DFT results

YHfZn₄ (space group Pmmm)
functional: r²SCAN
G: 59.1 GPa
modulus of elasticity in tension: 147 GPa
ν: 0.24
crystal density: 8.13 g/cm^3
bulk modulus: 93.5 GPa
elastic anisotropy (universal index): 0.43

Hf3Co2Zn3 (space group P-62m)
functional: r²SCAN
G: 44 GPa
modulus of elasticity in tension: 120 GPa

NaCl-type SnAs
functional: r²SCAN
G: 43 GPa
modulus of elasticity in tension: 108 GPa

CrPdPt₂ (space group P4/mmm)
functional: r²SCAN
G: 79.2 GPa
modulus of elasticity in tension: 211 GPa
ν: 0.33
crystal density: 15.4 g/cm^3
bulk modulus: 209 GPa
elastic anisotropy (universal index): 0.39

Sr₄RhSn₂O₁₀ (space group P2₁/c)
functional: r²SCAN
G: 67 GPa
modulus of elasticity in tension: 174 GPa

Fe5Pt4 (space group I4/mmm)
functional: r²SCAN
G: 64 GPa
modulus of elasticity in tension: 175 GPa

Na₃SbO₃ (space group I4̄3m)
functional: r²SCAN
G: 32.8 GPa
modulus of elasticity in tension: 79.4 GPa
ν: 0.21
crystal density: 3.74 g/cm^3
bulk modulus: 45.7 GPa
elastic anisotropy (universal index): 0.00

SnS2 (space group R-3m)
functional: r²SCAN+rVV10
G: 22.6 GPa
modulus of elasticity in tension: 55.8 GPa
ν: 0.24
crystal density: 4.37 g/cm^3
bulk modulus: 24.6 GPa
elastic anisotropy (universal index): 5.4
lab value: SnS2 (P-3m1): bulk modulus 27.9 GPa; SnS2 (α): density 4.5 g/cm³

Ni₂RuSe₄ (space group P1̄)
functional: r²SCAN
G: 53.2 GPa
modulus of elasticity in tension: 136 GPa
ν: 0.28
crystal density: 7.34 g/cm^3
bulk modulus: 99.3 GPa
elastic anisotropy (universal index): 0.61

Ti₂MoFe₅B₂ (space group P4/mbm)
functional: r²SCAN
G: 169 GPa
modulus of elasticity in tension: 421 GPa
ν: 0.24
crystal density: 7.66 g/cm^3
bulk modulus: 273 GPa
elastic anisotropy (universal index): 0.02

BaZn₃Sn₄O₁₂ (space group Im3̄)
functional: r²SCAN
G: 85.4 GPa
modulus of elasticity in tension: 223 GPa
ν: 0.30
crystal density: 7.02 g/cm^3
bulk modulus: 188 GPa
elastic anisotropy (universal index): 0.20

C₂₈H₂₂N₂O₁₈Sm₂ (space group P1̄)
functional: r²SCAN+rVV10
G: 14.7 GPa
modulus of elasticity in tension: 38.1 GPa
ν: 0.30
crystal density: 2.34 g/cm^3
bulk modulus: 27.1 GPa
elastic anisotropy (universal index): 5.4